DFT results

At the r2SCAN+rVV10 level, VN(001) (rock salt structure) with a Pt(001) overlayer shows a work of separation (WoS) of 2.59 J m-2, a metal–substrate work of adhesion W$_a$ (not exceeding 2σ_metal) of 2.59 J m-2, an equilibrium contact angle of 88 ° and an interface distance d$_{int}$ of 1.88 Å. According to r2SCAN, SnAu$_2$Sr (space group No. 62) has an unscreened Drude plasma energy of 3.17 eV, a minimum principal-axis bare plasma energy ħω_p,min of 2.69 eV, a lowest plasmon energy ħω_pl of 11.23 eV, a LSPR quality factor −ε′/ε″ (λ = 633 nm) of 0.27, a solar-weighted absorptance of an optically thick sample of 41 % and a VLT (10 nm film) of 25 %. According to N12, zirconium tungstate (ZrW$_2$O$_8$) (space group No. 164) (remark: doubtful: it includes the strain energy of another functional's geometry) has a formation energy per atom of -2.43 eV/atom. At the HISS level, CuHf (space group No. 129) (in the unit cell of HfPd) shows a computed band gap E$_g$ of 0.00 eV. According to r2SCAN, V$_2$ZrSe$_4$ (space group No. 8) (temp. 600 K) has an intragrain lattice thermal conductivity along a for a grain size of 100 nm of 1.8 W/(m·K), a κ$_L$ ∥ b (within one 100 nm grain) of 2.6 W/(m·K) and a κ$_L$ along c in a single 100 nm grain of 1.6 W/(m·K). According to r2SCAN shifted to the HSE06 gap, Be$_2$SrSi$_2$O$_7$ (space group No. 31) has a n$_∞$ of 1.65, a high-frequency dielectric constant of 2.72, a refractive index at 589 nm of 1.66, a long-wavelength birefringence of 0.011, a refractive-index anisotropy at 589 nm of 0.011 and a V-number of 80. At the r2SCAN+U+rVV10 level, MnCs$_2$I$_4$ (space group No. 11) shows an EFG V$_{zz}$ (Mn) of -0.73 ×10²¹ V/m², a Mn quadrupolar asymmetry parameter η$_Q$ of 0.89, a magnitude of e²qQ/h at the Mn site of 5.81 MHz and a highest Mn NQR frequency of 1.56 MHz. At the r2SCAN level, K$_3$TlSe$_2$O$_8$ (space group No. 164) shows a computed smallest direct band-gap energy E$_g$,dir of 4.31 eV and a computed SOC-corrected band gap of 3.81 eV. At the r2SCAN level, TiInCu$_3$Se$_4$ (space group No. 11) shows a formation energy per atom of -0.57 eV/atom. According to DD-r2SCANH with spin-orbit coupling, In$_2$SeS$_2$ (space group No. 109) has a computed band gap E$_g$ of 3.35 eV. According to r2SCAN+rVV10 shifted to the HSE06 gap, C$_{12}$H$_{20}$Ca$_2$CuN$_6$O$_{22}$ (space group No. 2) has an E$_{onset}$ (direct absorption, α = 1/μm) of 4.50 eV, a computed onset–gap separation (E$_{onset}$ − E$_{gap}$) of 0.56 eV, an E$_{onset}$ (direct absorption, α = 10/μm) of 4.85 eV, a direct optical absorption coefficient α at λ = 589 nm of 0.00 per μm and a theoretical maximum power conversion efficiency of a 0.5 μm thick solar cell from direct absorption of 0.0 %. At the r2SCAN level, GaNi$_3$La$_2$ (space group No. 69) shows a per-atom electron population of the occupied Ga(4s) states of 1.2, a centroid of the occupied Ga 4s PDOS (E$_F$ = 0) of -6.56 eV, a per-atom electron population of the occupied Ga(4p) states of 2.2 and a centroid of the occupied Ga 4p PDOS (E$_F$ = 0) of -2.32 eV.